When monoclinic Ge4SSe2Te in P2/m is calculated with DFT-PBEsol, the unit cell volume is 175.7 Å³, the number of atoms in the cell is 8 and the volume per atom is 21.96 Å³.

When ScSb5O9 in Cm is calculated with r2SCAN+rVV10, the cell volume (Z = 2) is 458.1 Å³ and the volume per atom is 15.27 Å³.

When cubic AuAt in F-43m is calculated with HISS, the volume of the unit cell (Z = 4) is 292.6 Å³ and the volume per atom is 36.58 Å³.

We ran DFT-r2SCAN on Mg14AlSn in P-6m2 and found that its volume of the conventional unit cell (16 atoms) is 353.3 Å³ and its volume per atom is 22.08 Å³.

We ran DFT-PBEsol on hexagonal KTiPBr2 in P-6m2 and found that its cell volume (5 atoms) is 138.4 Å³.

When rhombohedral SrNb3O6 in R3m is calculated with MACE-MPA-0 (machine-learned potential), the cell volume (hexagonal axes, 30 atoms) is 385.3 Å³.

When tetragonal Hf2Ir2Co2InGa in P-4m2 is calculated with DFT-PBEsol, the cell volume is 122.0 Å³ and the number of formula units Z is 1.

We ran DFT-PBEsol on BaPbS2 in Pm and found that its unit cell volume (Z = 1) is 117.3 Å³ and its volume per atom is 29.34 Å³.

We ran DFT-r2SCAN on rhombohedral KErTe2 in R-3m and found that its cell volume V (hexagonal axes) is 420.1 Å³, its number of formula units Z is 3 and its volume per atom is 35.01 Å³.

We ran DFT-PBEsol on FePt2 in C2/m and found that its cell volume V (6 atoms) is 83.75 Å³.

When Zr2CN in R-3m is calculated with DFT-PBEsol, the unit cell volume (hexagonal axes, Z = 3) is 147.6 Å³ and the volume per atom is 12.30 Å³.

We ran vdW-DF-C09 on hexagonal SrCuSn in P6_3/mmc (remark: doubtful: it relaxed to a cell whose proportions differ from the given one's by over 8%) and found that its unit-cell volume is 152.8 Å³ and its number of atoms in the cell is 6.

When tetragonal Na3BiS4 in I-42m is calculated with r2SCAN+SOC, the unit cell volume (16 atoms) is 474.6 Å³.

When monoclinic Ca3InMnO6 in C2/c is calculated with PBE+U, the unit-cell volume is 564.1 Å³, the number of formula units Z is 4 and the volume per atom is 12.82 Å³.

When monoclinic Y2TeSe2 in C2/m is calculated with mBEEF, the volume of the conventional unit cell is 634.4 Å³ and the number of formula units Z is 4.

When trigonal SrLa in P-3m1 is calculated with DFT-r2SCAN, the unit-cell volume is 184.1 Å³ and the number of atoms in the cell is 4.